| formula | symmetry | case | theory | remark | result |
|---|---|---|---|---|---|
| tetragonal PuS<sub>2</sub> | P4/nmm, tetragonal | - | r²SCAN | - | Pu 6d orbital occupancy per atom 2.1; Pu 5f orbital occupancy per atom 5.2; normalized first moment of the occupied Pu 5f projected density of states about E<sub>F</sub> -1.32 eV; S 3p orbital occupancy per atom 4.3; normalized first moment of the occupied S 3p projected density of states about E<sub>F</sub> -3.48 eV |
| tetragonal YCu<sub>8</sub>Al<sub>4</sub> | I4/mmm, tetragonal | - | r²SCAN | - | interband part of Im ε(ω) at a photon energy of 0.5 eV 105; interband part of Im ε(ω) at a photon energy of 0.75 eV 55; interband part of Im ε(ω) at a photon energy of 1 eV 50; interband part of Im ε(ω) at a photon energy of 1.25 eV 34; interband part of Im ε(ω) at a photon energy of 1.5 eV 25; interband part of Im ε(ω) at a photon energy of 2 eV 13 |
| tetragonal ordered MgTe<sub>0.5</sub>Se<sub>0.5</sub> | I-42d, tetragonal | Vac<sub>Te</sub> defect | r2SCAN+rVV10 with HSE06 band edges | further charges may be stable | zero-phonon line for hole capture in charge state 0 1.66 eV; average phonon energy for hole capture in charge state 0 23 meV; ΔE<sub>b</sub> (classical, nonradiative hole capture, q = 0) 0.09 eV |
| orthorhombic Zr<sub>3</sub>Zn<sub>2</sub>Ga | Cmmm, orthorhombic | - | r²SCAN | - | unscreened Drude ħω_p 3.40 eV; minimum unscreened plasma energy over polarizations 2.99 eV; energy of the lowest plasmon mode 15.51 eV; solar absorptivity of the opaque material 44 %; T<sub>lum</sub> (film thickness 10 nm) 26 %; hyperbolic bandwidth 0.00 eV |
| monoclinic Mg<sub>2</sub>Pd<sub>5</sub> | C2/m, monoclinic | - | r²SCAN | - | G 45 GPa; elastic modulus 122 GPa |
| tetragonal YIr<sub>3</sub>P | I4mm, tetragonal | - | r²SCAN | - | DOS at E<sub>F</sub> with SOC 0.54 per eV per atom; E<sub>coh</sub> with spin-orbit coupling 6.19 eV per atom |
| Mg3WO6 | R-3 | - | r²SCAN | - | C11 257 GPa; C12 100 GPa; C13 98.7 GPa; C33 213 GPa; C44 81.7 GPa; C14 -9.7 GPa |
| monoclinic CaZn<sub>3</sub>O<sub>4</sub> | Cm, monoclinic | - | r2SCAN shifted to the HSE06 gap | - | real part of the refractive index at 589 nm with the electric field 12° off the a axis 1.95; refractive index (589 nm, 40° from c) 1.97; refractive index n<sub>b</sub> at 589 nm 1.98 |
| rhombohedral LaAlO<sub>3</sub> | - | (Sr<sub>La</sub> + Hf<sub>Al</sub>) complex | HSE06 | - | pair binding energy for neutral pair from neutral constituents (> 0 is attractive) 5.36 eV |
| BaZnGe3 | I4mm | - | HSE06 | - | lowest Γ-point phonon frequency excluding acoustic modes (imaginary reported as negative) 85.84 1/cm |
| monoclinic K<sub>2</sub>WCl<sub>6</sub> | C2/m, monoclinic | - | r2SCAN+U+rVV10 | - | abs(m<sub>spin</sub>) on W (SOC) 1.21 μ_B |
| tetragonal NpBe<sub>2</sub>Si<sub>2</sub> | P4/nmm, tetragonal | - | r²SCAN | - | calculated electronic band gap E<sub>g</sub> with SOC included 0.00 eV |
| monoclinic La<sub>2</sub>PtAgZn | P2<sub>1</sub>/m, monoclinic | - | r²SCAN | - | intraband plasma frequency 2.68 eV; Fermi-surface rms average of v<sub>F</sub> 3.09 ×10⁵ m/s; λ × ρ<sub>0</sub> 22.8 ×10⁻¹⁶ Ω m²; minimum plasma frequency 2.07 eV; ħω_p (max) 3.28 eV; ρ × λ (best axis) 16.2 ×10⁻¹⁶ Ω m² |
| tetragonal Mn<sub>2</sub>CoGe | P4/mmm, tetragonal | - | BEEF-vdW | - | orbital part of the moment on the most strongly magnetic element 0.020 μ_B |
| trigonal BaSr<sub>2</sub>MgSi<sub>2</sub>O<sub>8</sub> | P-3m1, trigonal | N<sub>O</sub> defect, site 6i at 0.18 0.82 0.68, in the growth that favours it most | r2SCAN with HSE06 band edges | - | formation energy at the VBM for charge state 0 2.17 eV; formation energy at the VBM for charge state -1 4.67 eV |
| La2PtGa | P21/m | - | r²SCAN | - | real part ε<sub>1</sub> of the complex permittivity for 633 nm light -6.3; absorptive part ε<sub>2</sub> of the complex permittivity for 633 nm light 12 |
| hexagonal Na<sub>3</sub>As | P6<sub>3</sub>/mmc, hexagonal | - | PBEsol | - | stiffness matrix element C44 10.76 GPa; isotropic Poisson ratio (VRH) 0.246; polycrystalline longitudinal sound velocity 4.271 km s⁻¹; v<sub>t</sub> (polycrystal) 2.478 km s⁻¹; θ<sub>D</sub> from the mean sound velocity 281.7 K |
| orthorhombic Cu<sub>2</sub>SiS<sub>3</sub> | Cmc2<sub>1</sub>, orthorhombic | Mg<sub>Cu</sub> defect | HSE06 | - | E(+1/-1) - E<sub>VBM</sub> 1.67 eV; E<sub>CBM</sub> - E(+1/-1) 0.79 eV |
| cubic ordered Ba<sub>0.5</sub>Sr<sub>0.5</sub>NbO<sub>3</sub> | Fm-3m, cubic | - | PBEsol | - | lowest Γ-point phonon frequency excluding acoustic modes (imaginary reported as negative) 79.58 1/cm |
| hexagonal Sr<sub>2</sub>Zn<sub>6</sub>Ge<sub>3</sub> | P-62m, hexagonal | - | r²SCAN | - | calculated E<sub>g</sub> 0.0 eV |
| trigonal CsGeP | P3m1, trigonal | - | vdW-DF3-opt1 | - | atomic volume 28 Å3/atom |
| CaSn(BO3)2 | R-3 | - | r²SCAN | - | phonon free energy at 50 K 99 meV atom⁻¹; phonon free energy at 100 K 98 meV atom⁻¹; phonon free energy at 200 K 91 meV atom⁻¹; phonon free energy at 298 K 79 meV atom⁻¹; phonon free energy at 600 K 12 meV atom⁻¹; phonon free energy at 1000 K -129 meV atom⁻¹ |
| Be<sub>2</sub>Fe/O-terminated diamond(111) | - | - | r²SCAN | - | interface energy -6.94 J m⁻² |
| cubic CrSi | P2<sub>1</sub>3, cubic | - | r²SCAN | - | phonon free energy at 50 K 52 meV atom⁻¹; phonon free energy at 100 K 50 meV atom⁻¹; phonon free energy at 200 K 41 meV atom⁻¹; phonon free energy at 298 K 24 meV atom⁻¹; phonon free energy at 600 K -70 meV atom⁻¹; phonon free energy at 1000 K -252 meV atom⁻¹ |
| tetragonal NbVCu<sub>2</sub>Si<sub>4</sub> | P4mm, tetragonal | - | r²SCAN | - | interband part of Im ε(ω) at a photon energy of 0.5 eV 12; interband part of Im ε(ω) at a photon energy of 0.75 eV 24; interband part of Im ε(ω) at a photon energy of 1 eV 29; interband part of Im ε(ω) at a photon energy of 1.25 eV 23; interband part of Im ε(ω) at a photon energy of 1.5 eV 21; interband part of Im ε(ω) at a photon energy of 2 eV 31 |
| hexagonal ZrMo<sub>3</sub>Te<sub>6</sub>I<sub>2</sub> | P6<sub>3</sub>/mmc, hexagonal | - | r2SCAN+rVV10 | - | G 24 GPa; elastic modulus 59 GPa |
| cubic Ba<sub>2</sub>BiInO<sub>6</sub> | Fm-3m, cubic | - | r²SCAN | - | atomic volume 15 Å3/atom |
| hexagonal TiAgAl | P6<sub>3</sub>/mmc, hexagonal | - | SG4 | without LO-TO splitting | highest Γ-point phonon frequency 314 1/cm |
| orthorhombic ordered K<sub>0.5</sub>Na<sub>0.5</sub>TaO<sub>3</sub> | Amm2, orthorhombic | at 10 GPa | PBEsol | - | average high-frequency dielectric constant 5.319; static refractive index n(0) averaged over directions 2.306 |
| tetragonal VMnNi<sub>6</sub> | P4/mmm, tetragonal | - | r²SCAN | - | logarithmic derivative of the magnetic moment with respect to volume 1.33; B 207 GPa |
| tetragonal ScTi<sub>4</sub>Al<sub>5</sub> | P4/mmm, tetragonal | on the lattice of ScTi4In5 | PBEsol | - | average nearest-neighbor distance ⟨d<sub>NN</sub>⟩ 2.955 angstrom; average distance from the Al site to its 12 nearest neighbors 2.994 angstrom |
| Y6MnTe2 | P-62m | (21-30) surface | r²SCAN | - | surface energy per unit area 0.8 J m⁻² |